DFT results

Crystal  Symmetry  Method  Unit cell volume (Z = 2) [Å³]  Volume per atom [Å³]
Pd13Ga5  C2/m, #12  DFT-PBE  544.3  15.12